Computed values

With SG4, we obtain for Co2NiPtB4 in Cm a unit cell volume of 134.9 Å³, a number of atoms in the cell of 16 and a volume per atom of 8.432 Å³.